With HSE06, we obtain for Ag2PbIrBr8 [P2/m] a calculated energy gap of 0.0 eV.

Calculations on VPdNi2Ge2 (vanadium palladium nickel germanide) [P4mm, No. 99] with HISS yield a calculated energy gap of 0.0 eV.

With HSE06, we obtain for C16H12MnN8 [C2/c, No. 15] a calculated energy gap of 3.8 eV.

Calculations on Ba2Co3N2 (barium cobalt nitride) [Cmce, No. 64] with r²SCAN yield a calculated energy gap of 0.2 eV.

Calculations on Fe4O5F3 [P-1, No. 2] with HSE06 yield a calculated energy gap of 1.1 eV.

With optB88-vdW, we obtain for intermetallic Sr2CoCu [R3m, No. 160] a calculated energy gap of 0.0 eV.

With G0W0@r2SCAN, we obtain for strontium thiogallate (SrGa2S4) [Fddd, No. 70] (r²SCAN-relaxed geometry) a calculated energy gap of 4.7 eV. In the lab, it shows a band gap of 4.4 eV (orthorhombic).

Calculations on ScSbIn2O6 [R3, No. 146] (1/1 superlattice) with LDA yield a calculated energy gap of 2.0 eV.